LiCuH (lithium copper hydride) [P4/mmm]; PET-OMat-S (machine-learned potential) (remark: doubtful: it relaxed to a cell whose proportions differ from the given one's by over 8%); volume of the unit cell: 27.62 Å³; number of formula units Z: 1
VCo₂Ge (vanadium cobalt germanide) [Fm-3m]; HSE12s (remark: doubtful); volume of the unit cell: 210.9 Å³; number of atoms in the cell: 16
magnesia [P3m1]; AM05; volume of the unit cell: 147.1 Å³; number of atoms in the cell: 12
Sr3SiS [P3m1]; r²SCAN; volume of the unit cell: 175.1 Å³; number of formula units Z: 1
intermetallic Cu₄Zn₃ [Immm]; HSE; volume of the unit cell (Z = 2): 180.5 Å³
Mg₆Zn₁₄MoTe₃O₃₂ [C2]; HSE; volume of the unit cell: 1245 Å³; number of atoms in the cell: 112; volume per atom: 11.12 Å³
intermetallic Fe₃Ni₃Pd₂ [Cmmm]; EAM (force field); volume of the unit cell (Z = 2): 197.6 Å³
HfZr₃O₈ (hafnium zirconium oxide) [P-4m2]; PW91; volume of the unit cell: 138.1 Å³; number of atoms in the cell: 12; volume per atom: 11.51 Å³
NaSr₃SiS₃ [Pban]; r²SCAN; volume of the unit cell (Z = 8): 1709 Å³; volume per atom: 26.71 Å³
Ti2W7 [P-3m1]; EAM (force field); volume of the unit cell (Z = 1): 146.6 Å³
BiSnF₅ (bismuth tin fluoride) [C2/c]; r²SCAN; volume of the unit cell: 560.3 Å³; number of formula units Z: 4
BaSrHg2O4 [R-3m]; HSE; volume of the unit cell (hexagonal axes, 24 atoms): 530.4 Å³
byströmite (magnesium antimonate); PET-OMat-S (machine-learned potential); volume of the unit cell: 210.0 Å³; number of atoms in the cell: 18; volume per atom: 11.67 Å³
Ti₂PtNiCu₂Al₂ [P-4m2]; GGA-PBEsol; volume of the unit cell (8 atoms): 107.5 Å³; volume per atom: 13.44 Å³
Zr₅NbB₃C₂ [C2/m]; GGA-PBEsol; volume of the unit cell: 315.5 Å³; number of formula units Z: 2; volume per atom: 14.34 Å³
InGa₃Sb₄ (indium gallium antimonide) [Amm2]; GGA-PBE; volume of the unit cell: 503.4 Å³; number of atoms in the cell: 16
AcTcN₃ (actinium technetium nitride) [Pm-3m]; r²SCAN+rVV10; volume of the unit cell (5 atoms): 62.85 Å³
intermetallic La₄Au₃Li [P4/mmm]; PET-OMat-S (machine-learned potential); volume of the unit cell (Z = 1): 223.2 Å³
TiTaMnRu [Cmm2]; HSE; volume of the unit cell: 114.1 Å³; number of atoms in the cell: 8
Hf₃SnO₈ (hafnium tin oxide) [P-4m2]; r²SCAN; volume of the unit cell (12 atoms): 133.1 Å³
intermetallic LiZrCoPb [F-43m]; r²SCAN+rVV10; volume of the unit cell (Z = 4): 253.0 Å³
Nb2InC MAX phase [P63/mmc]; r²SCAN; volume of the unit cell (8 atoms): 126.6 Å³
WMo [Cmme]; GGA-PBEsol; volume of the unit cell: 124.3 Å³; number of formula units Z: 4; volume per atom: 15.54 Å³
AuBiS₂ (gold bismuth sulfide) [P3m1]; GGA-PBEsol; volume of the unit cell (4 atoms): 104.1 Å³; volume per atom: 26.03 Å³